Simulation summary

* AgGaP₂Se₆ (P3̄1c, no. 163): r2SCAN+rVV10 and r2SCAN strongest infrared line 423 cm-1, strongest infrared line's intensity 906 km/mol, total infrared intensity 2069 km/mol, highest polar longitudinal frequency 441 cm-1
* kieserite-type MnSeO₄·H₂O, temperature: 300 K: r2SCAN+U frequency below which heat is carried (50%) 53 cm-1
* MgHg4Te5 (I-4m2), (1110) surface, ending in MgHg4Te5 over MgHg4Te5: r2SCAN+rVV10 surface energy 0.30 J/m2
* Ac₂Ge₂O₇ (P2₁2₁2₁, no. 19), temperature: 300: r2SCAN lattice thermal conductivity in its best direction at 300 K by the Boltzmann equation in r2SCAN 1.26 W/(m K), mean lattice thermal conductivity with one isotope of each element at 300 K by the Boltzmann equation in r2SCAN 1.16 W/(m K), share of the heat-carrying phonons' scattering that is by four-phonon collisions at 300 K by the Boltzmann equation in r2SCAN 11.8 %, free path beyond which half of the heat is carried at 300 K by the Boltzmann equation in r2SCAN 24.3 nm, lattice thermal conductivity along a at 300 K by the Boltzmann equation in r2SCAN 1.11 W/(m K), lattice thermal conductivity along b at 300 K by the Boltzmann equation in r2SCAN 1.09 W/(m K)
* BaMg₂Ge₂ (I4/mmm, no. 139): HSE06+SOC undoped Seebeck coefficient with scattering by density of states (300 K) 10 μV/K, undoped Seebeck coefficient with scattering by density of states (600 K) 15 μV/K, undoped Seebeck coefficient with scattering by density of states (900 K) 18 μV/K
* Cr₂CN (P6̄m2, no. 187), periodic 1/1 multilayer: PBEsol+DMFT largest lasting moment of a d shell in the paramagnet 0.215 μB, largest instantaneous moment of a d shell 1.886 μB, mass enhancement of the quasiparticles 1.350
* NbAl₁₀ (Fd3̄m, no. 227): r2SCAN states at the Fermi level 0.42 per eV per atom
* ZrTa4Ru5 (P4/mmm): r2SCAN wavelength (dip in reflectance) 700 nm, reflectance (dip in reflectance) 50 %